Simulation summary

According to DFT (r2SCAN), MnCuLa₂PO₂Te (#129) has a conventional cell volume of 309.8 Å³ and a number of atoms in the cell of 16.

At the PET-OMAD-S (machine-learned potential) level, Sc₂AsP (#123) shows a cell volume of 75.96 Å³ and a number of formula units Z of 1.